Computed values

gold (space group No. 166) / PET-MAD-S 1.6 (machine-learned potential) / conventional cell volume (hexagonal axes): 160.7 Å³ / number of atoms in the cell: 9
Sr4GeS5 (space group No. 79) / TM (remark: doubtful: the cell isn't fully relaxed) / cell volume V: 523.5 Å³ / number of formula units Z: 2 / volume per atom: 26.17 Å³
Li4Ba6Mg2NF17 (space group Cmmm) / r2SCAN meta-GGA / unit cell volume: 794.4 Å³ / number of atoms in the cell: 60 / volume per atom: 13.24 Å³
PdPtGe (space group Pm) / vdW-DF-C09 / volume of the conventional unit cell: 137.4 Å³ / number of atoms in the cell: 9